{"compound": "MoVTa", "space_group": "P4/nmm", "method": "r2SCAN", "imaginary part of the dielectric constant due to interband transitions at 0.5 eV": 69, "imaginary part of the dielectric constant due to interband transitions at 0.75 eV": 42, "imaginary part of the dielectric constant due to interband transitions at 1 eV": 46, "imaginary part of the dielectric constant due to interband transitions at 1.25 eV": 35, "imaginary part of the dielectric constant due to interband transitions at 1.5 eV": 28, "imaginary part of the dielectric constant due to interband transitions at 2 eV": 27}